DFT results

ordered Ba1.5Sr0.5Ag2Se3 (space group Cm), -1.5% biaxial strain in the (100) plane | HSE06 | wavenumber of the lowest-lying optical phonon at the Brillouin zone centre (negative if imaginary) 39.10 cm⁻¹
Ba2Ag4InSi3 (space group P-4m2) | mBEEF | average volume per atom 23.0 Å³/atom